Simulation summary

Calculations on Co1 Rh1 Si2 Sr1 in I-4m2, No. 119 with r2SCAN yield a compression modulus of 84 GPa. Calculations on O6 Pd2 Rb2 Zn1 in C2/m, No. 12 with r2SCAN yield an electron effective mass along a direction 16° from [10−1] of 1.2 m_0, an electron mass parallel to the b-axis of 1.8 m_0 and an electron effective mass along a direction 4° from [101] of 5.5 m_0. Calculations on hexagonal Li2O2 in P63/mmc with r2SCAN yield a F_vib(50 K) of 75 meV per atom, a F_vib(100 K) of 75 meV per atom, a F_vib(200 K) of 69 meV per atom, a F_vib(298 K) of 58 meV per atom, a F_vib(600 K) of -13 meV per atom and a F_vib(1000 K) of -161 meV per atom. With HSE06, we obtain for the interface of In0.25Ga0.75As grown on (001) GaAs a valence band step from GaAs to In0.25Ga0.75As of 0.12 eV and a conduction band step from GaAs to In0.25Ga0.75As of -0.25 eV. Calculations on B2 In1 Mg1 O6 in R-3, No. 148 with HSE06 yield a theoretical spin-resolved band gap (one channel) of 6.45 eV. Calculations on Mg2PtIn in P4/mmm with r2SCAN yield a resistivity–mean free path product along the worst axis of 12.8 ×10⁻¹⁶ Ω m². With LDA, we obtain for zirconium tin carbide MAX phase in P63/mmc, No. 194 a C33 of 257 GPa, a C44 of 102 GPa and a C66 of 89.8 GPa. Calculations on Hf4 In1 S7 in R-3m, No. 166 with r2SCAN+rVV10 yield an average volume per atom of 21.7 Å³ per atom. With HSE06, we obtain for Ag2 Se1 Si1 Te2 in Cmc21, No. 36 an ion-clamped dielectric constant of 8.48, a refraction index of 2.91, a linear birefringence of 0.186, a sub-gap reflectivity R of 0.239 and an αel of 28.5 Å³ per formula unit. With AM05, we obtain for MgAl2O4 spinel in Fd-3m a compression modulus of 187 GPa. Experimentally, it has a bulk modulus of 192 GPa (spinel, 298 K). Calculations on Pt15 Sn4 Zn1 in P4/mmm, No. 123 with r2SCAN yield a ratio of absorption cross-section to particle volume for a small sphere suspended in water at wavelengths of 400 to 700 nm of 9.9 μm²/μm³ and a ratio of absorption cross-section to particle volume for a small sphere suspended in water at wavelengths of 700 to 1350 nm of 2.3 μm²/μm³. With r2SCAN, we obtain for the Hf1 N2 Y1(10-14) surface in R-3m, No. 166 a WF of 1.61 eV.